Calculated properties

1. cubic VMnCs2I6 (Fm-3m): r2SCAN+U+rVV10 volume of the unit cell 1537 Å³, number of atoms in the cell 40